Simulation summary

1. Zr₄MoPt [F4̄3m]: r2SCAN ΔHf -0.43 eV per atom
2. K₂PdClBr₃ [Amm2]: SevenNet-0 (machine-learned potential) ΔHf -1.34 eV per atom
3. ZrTaS₄ [Cm]: r2SCAN-L (remark: doubtful: it includes the strain energy of another functional's geometry) ΔHf -1.32 eV per atom
4. CdAl₂B₆ [P6/mmm]: SCAN ΔHf 0.21 eV per atom
5. ordered In₂S₂Te₀.₅Se₀.₅ [C2/m]: PBEsol ΔHf -0.41 eV per atom
6. Zr₆MnRu₃Ga₂O₂ [R3̄m]: r2SCAN ΔHf -1.26 eV per atom
7. Y₂Zn₅Ga₃ [P4̄m2]: r2SCAN ΔHf -0.45 eV per atom
8. Rb₃ZnH₅ [I4/mcm]: r2SCAN ΔHf -0.31 eV per atom
9. WRu₂Cu [Fm3̄m]: r2SCAN-L ΔHf 0.07 eV per atom
10. ordered CoGa₀.₂Al₀.₈ [P4/mmm]: r2SCAN ΔHf -0.47 eV per atom
11. Ba₃VN₃ [Cmcm]: vdW-DF-cx (remark: doubtful: it includes the strain energy of another functional's geometry) ΔHf -1.20 eV per atom
12. Pd5Hg2Sn [P4/mmm]: PBEsol ΔHf -0.38 eV per atom
13. Li₃PaTe₄ [P2/c]: r2SCAN+rVV10 ΔHf -1.07 eV per atom
14. TlAl₃P₄ [P3m1]: RPA@r2SCAN ΔHf -0.52 eV per atom
15. CH3F [P21/c]: r2SCAN+D3(BJ) ΔHf -0.63 eV per atom
16. CsTlSc₂Br₈ [R3̄]: r2SCAN+rVV10 ΔHf -1.72 eV per atom
17. ordered In₀.₂₅Ga₀.₇₅Nb₃O₉ [Cm]: r2SCANh ΔHf -2.66 eV per atom
18. Cs₂NpSe₃ [C2/m]: r2SCAN+rVV10 ΔHf -1.59 eV per atom
19. Cs2AgF4 [Cmce]: r2SCAN ΔHf -2.32 eV per atom
20. YCu₂Zn₂ [I4/mmm]: r2SCAN ΔHf -0.27 eV per atom
21. FrYZnPo₃ [Cmcm]: r2SCAN+rVV10 ΔHf -1.04 eV per atom
22. Fe₂Pt₇ [P6̄2m]: r2SCAN ΔHf -0.19 eV per atom
23. Rb2HgBe2Br6 [P-1]: r2SCAN+rVV10 ΔHf -1.33 eV per atom
24. Sr2RuO4 [I41/acd]: r2SCAN ΔHf -2.36 eV per atom
25. Lu₂Co₂Al [Immm]: r2SCAN ΔHf -0.34 eV per atom
26. Rb₂RuBr₆ [Fm3̄m]: r2SCAN+rVV10 ΔHf -1.17 eV per atom
27. PdNi₂Al₃ [P4/mmm]: PBEsol ΔHf -0.74 eV per atom
28. ordered VFeCoGa₀.₅Al₀.₅ [P4̄m2]: r2SCAN ΔHf -0.29 eV per atom
29. HoInTe₂ [R3̄m]: r2SCAN+rVV10 ΔHf -1.13 eV per atom
30. InGa3Al2As6 [P3m1]: r2SCAN+D4 (remark: doubtful: it includes the strain energy of another functional's geometry) ΔHf -0.46 eV per atom
31. V₄AlC₂ [Cmcm]: r2SCAN ΔHf -0.48 eV per atom
32. ZrBeGe [P6₃/mmc]: r2SCAN ΔHf -0.71 eV per atom